NaDy2NbO6 (P21/c) (gap: G0W0) was studied in derived from HSE06, and from the Bethe-Salpeter equation (on r2SCAN's bands, from G0W0's gap), with any spin-orbit correction, where its E_opt (lowest bright exciton, with any SOC correction) equals 4.80 eV.